First-principles data

crystal	space group	system	theory	result
α-SnTe	-	electrons in the conduction band	HSE06 with spin–orbit coupling	(PF/τ)_max (300 K, abs(S) ≥ 100 μV/K) 8.3 ×10¹⁰ W/(m K² s); (PF/τ)_max (600 K, abs(S) ≥ 100 μV/K) 99 ×10¹⁰ W/(m K² s)
ordered Sn0.8Ge0.2Te	I4	free holes	HSE06 with spin–orbit coupling	maximum power factor divided by relaxation time at 300 K 22 ×10¹⁰ W/(m K² s); maximum power factor divided by relaxation time at 600 K 65 ×10¹⁰ W/(m K² s); maximum power factor divided by relaxation time at 900 K 110 ×10¹⁰ W/(m K² s)